DFT results

SrAu4Sn in C2/m; r²SCAN; DOS at EF with SOC 0.40 per eV per atom
BaSrAuZn in F-43m; r²SCAN; DOS at EF with SOC 0.87 per eV per atom
Sc2HfAlN in P4/mmm; r²SCAN; DOS at EF with SOC 0.50 per eV per atom; E_coh (SOC) 5.57 eV atom⁻¹
Pd3PtIn2 in Cmmm; r²SCAN; DOS at EF with SOC 0.32 per eV per atom